Calculated properties

| crystal | symmetry | method | result |
|---|---|---|---|
| MgCuO₂ | R3m, #160 | MACE-MPA-0 (machine-learned potential) | volume of the conventional unit cell (hexagonal axes) 143.7 Å³; number of formula units Z 3 |
| Au3Ag2 | I4/mmm | PET-OMAD-S (machine-learned potential) | volume of the conventional unit cell (Z = 2) 168.1 Å³ |